First-principles data

At the r2SCAN level, KNaAl2O(AsO4)2 [Pnma, No. 62] shows a bulk modulus divided by modulus of rigidity of 1.68, a P-wave velocity V_P of 6.01 km/s, a speed of sound (transverse waves) of 3.46 km/s, a mean sound velocity v_m of 3.85 km/s, a Debye temperature (Θ_D) of 489 K and a κ_ph,min of 1.3 W/m·K.
According to r2SCAN, HfTa2Si2N6 [R-3m, No. 166] (plane: (0 0 1), along: 1 0 0) has a (001)[100] ideal shear strength of 1.1 GPa and a shear strain at maximum shear stress of 3 %.